First-principles data

According to DFT-HSE06, tetragonal Mg-Hf-Zr-Zn compound Mg$_2$HfZr$_7$Zn$_2$ [I4mm, No. 107] has a unit cell volume of 525.0 Å³, a number of formula units Z of 2 and a volume per atom of 21.88 Å³.

At the DFT-r2SCAN level, orthorhombic HfSiO$_4$ [Cmmm, No. 65] shows a unit cell volume of 121.7 Å³, a number of atoms in the cell of 12 and a volume per atom of 10.14 Å³.